1. EuPt2 (Fd-3m), (100) surface, ending in half a plane of Pt over Eu: DFT-r2SCAN WF 3.46 eV
2. La2InSi (Amm2): DFT-r2SCAN stiffness coefficient c11 110 GPa, stiffness coefficient c12 38.4 GPa, stiffness coefficient c13 30.3 GPa, stiffness coefficient c22 95.0 GPa, stiffness coefficient c23 39.4 GPa, stiffness coefficient c33 112 GPa
3. rubidium chromium chloride RbCr2Cl6 (P-31m): r²SCAN+U+rVV10 m_e* 12.00 m0
4. strontium palladium hydride SrPdH6 (R-3m): DFT-HSE06 (remark: without LO-TO splitting) highest optical phonon frequency at Γ 2059 cm⁻¹